Simulation summary

Q: What does r2SCAN+D4 give for monoclinic Bi₂SbTe₂ in C2/m, No. 12?
A: The cell volume (Z = 4) is 685.0 Å³.